TiGeMoO6 (P-31c) by r2SCAN+U -> vib. entropy (50 K) 5.4 J/(mol K), vib. entropy (100 K) 25.2 J/(mol K), vib. entropy (200 K) 84.6 J/(mol K), vib. entropy (298 K) 142.2 J/(mol K), vib. entropy (600 K) 274.5 J/(mol K), vib. entropy (1000 K) 383.4 J/(mol K)
AlMg$_3$Pt$_2$ (Fd-3m) by DFT-r2SCAN -> vib. entropy (50 K) 18.0 J/(mol K), vib. entropy (100 K) 58.8 J/(mol K), vib. entropy (200 K) 132.6 J/(mol K), vib. entropy (298 K) 185.4 J/(mol K), vib. entropy (600 K) 285.0 J/(mol K), vib. entropy (1000 K) 360.6 J/(mol K)
Au$_2$Hf (I4/mmm) by DFT-r2SCAN -> vib. entropy (50 K) 22.8 J/(mol K), vib. entropy (100 K) 58.8 J/(mol K), vib. entropy (200 K) 105.9 J/(mol K), vib. entropy (298 K) 134.7 J/(mol K), vib. entropy (600 K) 186.3 J/(mol K), vib. entropy (1000 K) 224.4 J/(mol K)
ErNaO$_2$ (C2/c) by DFT-r2SCAN -> vib. entropy (50 K) 6.0 J/(mol K), vib. entropy (100 K) 22.8 J/(mol K), vib. entropy (200 K) 60.4 J/(mol K), vib. entropy (298 K) 91.6 J/(mol K), vib. entropy (600 K) 154.8 J/(mol K), vib. entropy (1000 K) 204.4 J/(mol K)
Cu2ZnSiTeSe3 (Cm) by DFT-r2SCAN -> vib. entropy (50 K) 39.2 J/(mol K), vib. entropy (100 K) 108.0 J/(mol K), vib. entropy (200 K) 215.2 J/(mol K), vib. entropy (298 K) 287.2 J/(mol K), vib. entropy (600 K) 421.6 J/(mol K), vib. entropy (1000 K) 522.4 J/(mol K)
Cs2SnAs2O6 (P-3m1) by DFT-r2SCAN -> vib. entropy (50 K) 42 J/(mol K), vib. entropy (100 K) 103 J/(mol K), vib. entropy (200 K) 209 J/(mol K), vib. entropy (298 K) 292 J/(mol K), vib. entropy (600 K) 461 J/(mol K), vib. entropy (1000 K) 595 J/(mol K)
Ca$_6$O$_8$Pt (Fm-3m) by DFT-r2SCAN -> vib. entropy (50 K) 10 J/(mol K), vib. entropy (100 K) 57 J/(mol K), vib. entropy (200 K) 180 J/(mol K), vib. entropy (298 K) 291 J/(mol K), vib. entropy (600 K) 524 J/(mol K), vib. entropy (1000 K) 708 J/(mol K)
As$_2$Rh$_2$Sr (I4/mmm) by DFT-r2SCAN -> vib. entropy (50 K) 24.0 J/(mol K), vib. entropy (100 K) 68.5 J/(mol K), vib. entropy (200 K) 138.5 J/(mol K), vib. entropy (298 K) 184.5 J/(mol K), vib. entropy (600 K) 269.5 J/(mol K), vib. entropy (1000 K) 332.5 J/(mol K)
CdCl$_5$K$_2$Li (Cmc2$_1$) by r2SCAN+rVV10 -> vib. entropy (50 K) 45.9 J/(mol K), vib. entropy (100 K) 127.8 J/(mol K), vib. entropy (200 K) 251.1 J/(mol K), vib. entropy (298 K) 333.9 J/(mol K), vib. entropy (600 K) 486.0 J/(mol K), vib. entropy (1000 K) 599.4 J/(mol K)
HgTe$_2$Zn (Cm) by r2SCAN+rVV10 -> vib. entropy (50 K) 44.8 J/(mol K), vib. entropy (100 K) 91.2 J/(mol K), vib. entropy (200 K) 152.4 J/(mol K), vib. entropy (298 K) 190.4 J/(mol K), vib. entropy (600 K) 259.2 J/(mol K), vib. entropy (1000 K) 310.0 J/(mol K)
Ca2InRhO6 (P21/c) by DFT-r2SCAN -> vib. entropy (50 K) 10 J/(mol K), vib. entropy (100 K) 46 J/(mol K), vib. entropy (200 K) 131 J/(mol K), vib. entropy (298 K) 204 J/(mol K), vib. entropy (600 K) 358 J/(mol K), vib. entropy (1000 K) 480 J/(mol K)
BaNd2PdO5 (P4/mbm) by DFT-r2SCAN -> vib. entropy (50 K) 21.6 J/(mol K), vib. entropy (100 K) 72.0 J/(mol K), vib. entropy (200 K) 164.7 J/(mol K), vib. entropy (298 K) 235.8 J/(mol K), vib. entropy (600 K) 378.0 J/(mol K), vib. entropy (1000 K) 489.6 J/(mol K)